crystal & space group & functional & remark & total magnetic moment per formula unit [μB] \\
\hline
Na2Sr2Ti4VSi2O16(PO4) & C2, monoclinic & r²SCAN & - & 0.00 \\
V4Fe5Ge & P4/mmm, tetragonal & r²SCAN & doubtful; another spin order may be lower & 4.89 \\
CuFeBr2I2 & P1, triclinic & PBEsol+SOC & - & 0.00 \\
Co6PtNi & P-6m2, hexagonal & r²SCAN & - & 11.93 \\
Gd4N3Br3 & C2/m, monoclinic & r2SCAN+rVV10 & - & 28.0 \\
Mn2Zn2N & P4/mmm & MGGAC & doubtful; other calculations of this phase find no net moment & 6.96 \\
NbTe4Br & C2/c & HSE06 & - & 0.00 \\
Hf4Ru3Co & Pmmm, orthorhombic & PBEsol & - & 0.64 \\
AuAgCo2In2 & P3m1, trigonal & PBEsol+SOC & another spin order may be lower & 2.09 \\
Sr2NiO3 & Immm, orthorhombic & r²SCAN & - & 0.00 \\
Mn2Co3Al & Cmmm & r²SCAN & - & 8.08 \\
Pr2Ti2O5S2 & I4/mmm, tetragonal & HSE06 & 4f moments left out & 0.00 \\